Al<sub>3</sub>Ge<sub>2</sub>IrRe<sub>2</sub> (space group P4mm, #99) | r2SCAN meta-GGA | unit cell volume: 113.4 Å³ | number of formula units Z: 1 | volume per atom: 14.17 Å³
S<sub>3</sub>SnZr (space group Pnma, #62) | HSE06+D3 | volume of the conventional unit cell (20 atoms): 450.8 Å³ | volume per atom: 22.54 Å³
AgSiZr<sub>2</sub> (space group P4/mmm, #123) | r2SCAN meta-GGA | cell volume V (4 atoms): 74.03 Å³ | volume per atom: 18.51 Å³
Ir3S2Te4 (space group C2/m) | DFT (PBEsol) | unit cell volume: 378.5 Å³ | number of atoms in the cell: 18